Calculated properties

At the r2SCAN level, K3Ir2H9 (P6_3/mmc) shows a formation energy relative to the convex hull of 0.0 meV per atom, an E_coh per atom of 3.10 eV/atom, a density of 4.19 g cm⁻³ and a ΔEf with SOC of -0.400 eV/atom.
According to r2SCAN, Y2O3 (R-3c) has a formation energy relative to the convex hull of 50 meV per atom, an E_coh per atom of 7.17 eV/atom and a density of 5.15 g cm⁻³. Measurements on Y2O3 (bcc, Ia-3) find a density of 5.03 g/cm³. Measurements on Y2O3 (cubic, Ia-3) find a cohesive energy of 7.27 eV per atom (atomization enthalpy at 298 K, thermochemical cycle).
According to r2SCAN, KLi3Cu4F12 (C2/m) has a formation energy relative to the convex hull of 36 meV per atom, an E_coh per atom of 3.92 eV/atom and a density of 4.08 g cm⁻³.
According to r2SCAN, CeCoAl4 (Pmma) has a formation energy relative to the convex hull of 5 meV per atom, an E_coh per atom of 4.33 eV/atom and a density of 4.85 g cm⁻³.
At the r2SCAN+rVV10 level, FrSc5Se8 (C2/m) shows a formation energy relative to the convex hull of 0.0 meV per atom, a density of 4.95 g cm⁻³ and a ΔEf with SOC of -1.971 eV/atom.
According to r2SCAN+rVV10, Tl4SeIF (P2_1/m) has a formation energy relative to the convex hull of 34 meV per atom, an E_coh per atom of 2.97 eV/atom, a density of 8.14 g cm⁻³ and a ΔEf with SOC of -0.824 eV/atom.
At the r2SCAN+rVV10 level, CsLiY2Te4 (Cmcm) shows a formation energy relative to the convex hull of 29 meV per atom, an E_coh per atom of 4.21 eV/atom, a density of 5.09 g cm⁻³ and a ΔEf with SOC of -1.566 eV/atom.
According to r2SCAN+U, KMg2MoF8 (C2/m) has a formation energy relative to the convex hull of 91 meV per atom and a density of 3.20 g cm⁻³.